First-principles data

When L12 TiIr₃(111) (Pm-3m) (film thickness 11.1 Å) is calculated with PBEsol+DMFT, the theoretical band gap is 0.0 eV. We ran vdW-DF3-opt2 on AuHg₄ (I4/mmm) (in the AuAg₄ lattice) and found that its density of states within about 0.2 eV of the Fermi level is 0.331 states/eV per atom.